{"formula": "CuNi2Co", "sg": "P4/mmm", "xc": "PBEsol", "calculated band gap [eV]": 0.0}
{"formula": "SrRh4Sn6", "sg": "I-42m, no. 121", "xc": "r2SCAN", "resistivity times mean free path along worst axis [×10⁻¹⁶ Ω m²]": 59.5}
{"formula": "Cs6CdS4", "sg": "P63mc, no. 186", "xc": "r2SCAN+rVV10", "field gradient Vzz (Cd) [×10²¹ V/m²]": 0.58, "field gradient's asymmetry (Cd)": 0.00}
{"formula": "Pb3SnTe4", "sg": "P4/mmm, no. 123", "xc": "HSE06+SOC", "undoped conductivity over relaxation time (a, 300 K) [×10¹⁸ per Ω m s]": 0.63, "undoped conductivity over relaxation time (a, 600 K) [×10¹⁸ per Ω m s]": 2.3, "undoped conductivity over relaxation time (a, 900 K) [×10¹⁸ per Ω m s]": 5.1, "undoped conductivity over relaxation time (c, 300 K) [×10¹⁸ per Ω m s]": 0.62, "undoped conductivity over relaxation time (c, 600 K) [×10¹⁸ per Ω m s]": 2.2, "undoped conductivity over relaxation time (c, 900 K) [×10¹⁸ per Ω m s]": 5.0}
{"formula": "BaRuAs", "sg": "P4/nmm, no. 129", "xc": "r2SCAN+rVV10", "elastic constant (C11) [GPa]": 109, "elastic constant (C12) [GPa]": 25.7, "elastic constant (C13) [GPa]": 14.7, "elastic constant (C33) [GPa]": 33.9, "elastic constant (C44) [GPa]": 5.5, "elastic constant (C66) [GPa]": 59.8}
{"formula": "NiPt3O6", "sg": "Cmmm, no. 65", "xc": "r2SCAN+U", "net magnetic moment [μB per atom]": 0.0}
{"formula": "InGa2Al2", "sg": "C2/m", "xc": "r2SCAN", "mean Bader basin volume (In) [Å³]": 24.3, "mean Bader basin volume (Ga) [Å³]": 24.4, "mean Bader basin volume (Al) [Å³]": 13.5}
{"formula": "BaSnO3(110)/GaAs(110)", "xc": "r2SCAN+rVV10 with HSE06 band edges", "valence offset (film less substrate) [eV]": -3.37, "conduction offset (film less substrate) [eV]": -2.09}
{"formula": "Tutton salt Rb2Mn(SO4)2·6H2O(10-2) surface", "case": "H-terminated, with H and H beneath, from the bulk band edges", "xc": "HSE06", "surface ionization energy [eV]": 5.8}
{"formula": "La2Rh2Ag", "sg": "P2/m, no. 10", "case": "biaxial ε_∥ = -2.4%, (001) plane", "xc": "r2SCAN", "density of states within about 0.2 eV of the Fermi level [states/eV per atom]": 0.510, "energy relative to the unstrained cell [meV/atom]": 14.75, "mean in-plane stress, positive in tension [GPa]": -4.331}
{"formula": "BaVOF4", "sg": "Pca21, no. 29", "xc": "r2SCAN+U", "magnetisation [T]": 0.12}
{"formula": "C4H8BF4N5", "sg": "P-1, no. 2", "xc": "r2SCAN+rVV10", "energy above hull [meV/atom]": 63, "cohesive energy [eV/atom]": 4.70, "density [g/cm³]": 1.76}
{"formula": "C17H22N2O2", "sg": "P1", "xc": "r2SCAN+rVV10", "mean Bader charge (C) [e]": 0.13, "mean Bader charge (H) [e]": 0.13, "mean Bader charge (O) [e]": -1.30, "mean Bader charge (N) [e]": -1.22}
{"formula": "ZrSiO4", "sg": "I41/amd", "xc": "r2SCAN", "electron Frohlich coupling": 4.79, "electron polaron binding [meV]": 421, "electron polaron mass [m_e]": 17, "hole Frohlich coupling": 3.93, "hole polaron binding [meV]": 342, "mean longitudinal polar phonon [meV]": 82}
{"formula": "CdBiSeS", "sg": "R3m, no. 160", "xc": "PET-OMat-S (machine-learned potential)", "volume [Å³ per atom]": 26}
{"formula": "Sc2AgAu3", "sg": "P4mm, no. 99", "xc": "r2SCAN", "permittivity at 633 nm (ε1)": 9.7, "permittivity at 633 nm (ε2)": 20}
{"formula": "Y2CSe", "sg": "R3m, no. 160", "case": "calculated at 300 K", "xc": "r2SCAN", "frequency below which heat is carried in 100 nm grains (50%) [cm-1]": 110, "frequency below which heat is carried in 100 nm grains (90%) [cm-1]": 184}
{"formula": "SiS2", "sg": "P21/c", "case": "Ti on Si's site", "xc": "r2SCAN+rVV10 with HSE06 band edges", "emission width at 300 K (hole capture at charge -1) [eV]": 0.36}
{"formula": "double perovskite NaLa2OsO6", "case": "calculated at 600 K", "xc": "r2SCAN", "cubic forces at classical thermal displacements percent of harmonic": 23, "four phonon percent of heat carrying phonons scattering": 11, "tunnelling percent of conductivity": 25}
{"formula": "Y2W", "sg": "I4/mmm, no. 139", "case": "P = 4 GPa", "xc": "PBEsol", "remark": "doubtful: it relaxed to a cell whose proportions differ from the given one's by over 8%", "density of states within about 0.2 eV of the Fermi level [states/eV per atom]": 1.406, "mean Fermi velocity [10⁵ m/s]": 3.360}
{"formula": "RuIr3", "sg": "P4/mmm", "case": "(110) surface, 3.8 Å film", "xc": "HSE06", "density of states within about 0.2 eV of the Fermi level [states/eV per atom]": 1.280}
{"formula": "MgTh2O2Te3", "sg": "I4/mmm", "xc": "r2SCAN+rVV10", "net magnetic moment [μB per atom]": 0.0}
{"formula": "CdAl4As4Se", "sg": "R3m, no. 160", "case": "substitutional Sm impurity at the Cd site (Sm_Cd), at the allowed chemical potentials that minimize its formation energy", "xc": "r2SCAN with HSE06 band edges", "remark": "further charges may be stable", "formation energy with Fermi level in mid gap [eV]": 1.67}
{"formula": "rutile ZnF2", "sg": "P42/mnm", "case": "holes", "xc": "HSE06+SOC", "Seebeck coefficient at 600 K (doping 1e+18 per cm³) [μV/K]": 884, "Seebeck coefficient at 600 K (doping 1e+19 per cm³) [μV/K]": 686, "Seebeck coefficient at 600 K (doping 1e+20 per cm³) [μV/K]": 487, "Seebeck coefficient at 600 K (doping 1e+21 per cm³) [μV/K]": 289}
{"formula": "AgCu2InSe4", "sg": "I-42m, no. 121", "case": "using the AgCd2InSe4 cell parameters", "xc": "PET-MAD-S 1.6 (machine-learned potential)", "remark": "without LO-TO splitting", "highest zone-center phonon frequency [cm⁻¹]": 163}
{"formula": "Mg8Au", "sg": "I4/mmm, no. 139", "xc": "r2SCAN", "volume [Å³ per atom]": 21}
{"formula": "P2TeSe6", "sg": "R3, no. 146", "case": "holes", "xc": "r2SCAN+SOC", "remark": "The undoped crystal's own electrons and holes change the coefficient by 10 μV/K or more up to 10¹⁸ per cm³ at 900 K, and the second set's often at heavier doping and lower temperature too. Those values hang on the gap, and on giving electrons and holes the same relaxation time. r2SCAN usually makes a gap too narrow. HSE06 gives these bands a gap of 1.58 eV", "Seebeck coefficient at 900 K (doping 1e+18 per cm³) [μV/K]": 721, "Seebeck coefficient at 900 K (doping 1e+19 per cm³) [μV/K]": 565, "Seebeck coefficient at 900 K (doping 1e+20 per cm³) [μV/K]": 368, "Seebeck coefficient at 900 K (doping 1e+21 per cm³) [μV/K]": 168}
{"formula": "Ca4PtSn3", "sg": "Pmm2, no. 25", "xc": "r2SCAN", "states at the Fermi level per eV per atom of its element (Ca 3d)": 0.42, "states at the Fermi level per eV per atom of its element (Pt 5d)": 0.30, "states at the Fermi level per eV per atom of its element (Sn 5s)": 0.026, "states at the Fermi level per eV per atom of its element (Sn 5p)": 0.49}
{"formula": "MoAl4", "sg": "Cm", "xc": "HSE06", "density of states within about 0.4 eV of the Fermi level [states/eV per atom]": 0.272}
{"formula": "Ca4GaNbO8", "sg": "P21/c, no. 14", "xc": "r2SCAN", "formation energy [eV per atom]": -3.0}
{"formula": "CaY2S3", "sg": "P-3m1, no. 164", "xc": "r2SCAN", "daylight through a 10 nm film [%]": 74, "width of hyperbolic range [eV]": 0.68, "mean interband ε2 from 800 to 2500 nm": 13}
{"formula": "BaMn4Se8", "sg": "R-3m, no. 166", "xc": "r2SCAN+rVV10", "electrons per atom (filled shells, Ba 5p)": 6.0, "band centre from the Fermi level (filled shells, Ba 5p) [eV]": -13.64, "electrons per atom (filled shells, Mn 3d)": 5.3, "band centre from the Fermi level (filled shells, Mn 3d) [eV]": -3.69, "electrons per atom (filled shells, Se 4p)": 4.7, "band centre from the Fermi level (filled shells, Se 4p) [eV]": -3.15}